Calculated properties

LaNiRuSn₂ (I-4m2) by r2SCAN+rVV10 → mean atomic volume 21.3 Å³ per atom
BaCoBi₂ (Cmcm), AFM stacking of FM (001) layers by DFT (PBEsol) → magnetic moment per atom 0.00 μB/atom